Simulation summary

Crystal	Space group	Method	Remark	Result
IrAsS	No. 160	r2SCAN+D4	-	conventional cell volume (hexagonal axes, Z = 3) 164.9 Å³
YPt3P	P4mm	PET-OMat-S (machine-learned potential)	-	unit cell volume 88.50 Å³; number of formula units Z 1
ordered BeSe0.25S0.75	No. 215	PET-OMAD-S (machine-learned potential)	-	unit cell volume (8 atoms) 118.6 Å³; volume per atom 14.82 Å³
ordered ZnTe0.6Se0.4	No. 5	r2SCAN+rVV10	-	cell volume 1029 Å³; number of atoms in the cell 40
Mn3GeC	No. 221	r2SCAN meta-GGA	-	volume of the conventional unit cell (Z = 1) 53.40 Å³
Hf3Fe	Cmcm	GGA-PBEsol	-	unit cell volume (Z = 4) 295.6 Å³
FeNi2Ge	No. 123	SevenNet-0 (machine-learned potential)	not the ground state	unit-cell volume 46.70 Å³; number of atoms in the cell 4
B11 TiAg	-	r2SCAN+SOC	-	conventional cell volume 68.47 Å³; number of formula units Z 2; volume per atom 17.12 Å³